Computed values

monoclinic TlCuMnF6 [C2/c] / r²SCAN / theoretical band-gap energy 0.70 eV
rhombohedral Rb3As7 [R3m] / r2SCAN+rVV10 / theoretical band-gap energy 1.07 eV